First-principles data

## Cr5N6 (P63/mcm), interstitial Al atom (Al_i)
DFT-r2SCAN results
remark: may include the filling of a band
binding energy Eb of one inserted Al atom: 1.88 eV
voltage for inserting one aluminum atom: 0.63 V